Simulation summary

HSE06 run on cesium lead fluoride Cs2PbF6 (P-3m1, no. 164) finished: calculated band gap = 5.94 eV
r2SCAN run on scheelite-type SrZnF4 finished: density = 4.41 g/cm³, energy above competing phases = 17 meV/atom, cohesive energy = 4.53 eV/atom
rev-vdW-DF2 run on tin bismuth telluride Sn2Bi2Te5 (R3m, no. 160) finished: density = 6.930 g/cm³, mean distance to the nearest neighbour = 3.070 Å, lattice constant a = 4.417 Å, lattice constant c = 55.04 Å, mean distance from the Sn site to its 3 nearest neighbours = 3.009 Å
GFN1-xTB (tight binding) run on Ge3Si (P-4m2, no. 115), (001)-plane biaxial strain: +1.5% finished: energy relative to the unstrained cell = 3.557 meV/atom, mean in-plane stress, positive in tension = 1.577 GPa
PBEsol run on SrAs (P-6m2) finished: formation energy = -1.06 eV/atom
PBEsol run on zinc metasilicate (ZnSiO3) (R-3c, no. 167) finished: static dielectric constant = 28.6
r2SCAN run on AcBiSb2O8 (C2, no. 5) finished: static dielectric constant = 17.4
r2SCAN+rVV10 run on Zr2Si2AsTe (P4mm, no. 99) finished: volume = 19.4 Å³/atom
PBE run on praseodymium aluminate (PrAlO3) (R-3c, no. 167) finished: formation energy = -3.20 eV/atom
r2SCAN run on sodium manganese vanadium selenide NaMnV2Se4 (R-3m, no. 166) finished: formation energy = -1.06 eV/atom
r2SCAN with spin-orbit coupling run on Rb2Pb2O3 (R-3m) finished: spin splitting at the valence edge in r2SCAN = 0.000 meV, Rashba coefficient of the valence edge in r2SCAN = 0.00 eV Å, spin splitting at the conduction edge in r2SCAN = 0.000 meV, Rashba coefficient of the conduction edge in r2SCAN = 0.00 eV Å, valley splitting of the valence edge in r2SCAN = 0.000 meV
PBE+D3(BJ) run on AlGa3B4N4As4 (P-6m2, no. 187) finished: formation energy = 0.09 eV/atom
r2SCAN+rVV10 run on potassium lead arsenide K5Pb3As3 (Pnma, no. 62) finished: energy given off on taking up O2 = 6.56 eV per molecule, mass that the first step takes up as O2 = 3.1 %
r2SCAN run on MoAu2 (P6/mmm) finished: density = 15.83 g/cm³, cohesive energy = 3.82 eV/atom, states at Fermi level = 0.358 per eV per atom
PBE run on spinel lithium manganese oxide finished: density = 4.44 g/cm³, energy above competing phases = -27 meV/atom, cohesive energy = 4.99 eV/atom, states at Fermi level = 0.26 per eV per atom; vs observed: density 4.2 g/cm³ (spinel, theoretical density)
PBE run on HfSiN2O (P21, no. 4) finished: hole mass (harmonic mean over directions) = 2.852 m_e, shear modulus (Hill average) = 42.79 GPa, Young's modulus (Hill average) = 111.4 GPa, Poisson's ratio (Hill average) = 0.302, longitudinal speed of sound in a polycrystal = 5.362 km/s
r2SCAN run on Ti3ZnAl6 (Cmmm) finished: calculated band gap = 0.00 eV
r2SCAN run on barium strontium niobium oxide BaSrNb2O6 (P4/mmm, no. 123) finished: width of the clear window above the lowest plasmon = 0.53 eV, lightness L* = 60, redness a* = 58, yellowness b* = 57, least plasma energy over polarisations = 4.65 eV, plasmonic quality −ε1/ε2 at 633 nm = 4.41
PBE run on ZrTiN2 (P-6m2) (remark: doubtful: it includes the strain energy of another functional's geometry) finished: formation energy = -1.65 eV/atom
PBEsol run on rocksalt yttrium monosulfide (Fm-3m, no. 225), (001)-plane biaxial strain: +1.6% (remark: doubtful) finished: resistivity from phonons at 300 K (in the basal plane) = 25.36 μΩ cm, resistivity from phonons at 300 K (along c) = 20.78 μΩ cm, electron-phonon coupling constant λ = 0.693
PBE+D3 run on silicon disulfide (SiS2) (P21/c, no. 14), isolated sheet, 2-layer-thick film finished: cleavage energy = 0.30 J/m2
PBE run on Rb2Ba5Au10Sn2 intermetallic (R-3m, no. 166), non-spin-polarized finished: density = 7.91 g/cm³, cohesive energy = 3.16 eV/atom, states at Fermi level = 0.50 per eV per atom
r2SCAN run on PbGeBrF3 (P3m1, no. 156) finished: net magnetic moment = 0.00 μB/atom
SCAN run on CsRb3H4 (Pm-3m) (remark: doubtful: it includes the strain energy of another functional's geometry) finished: energy of mixing from RbH and CsH in the Fm-3m structure = 10.87 meV/atom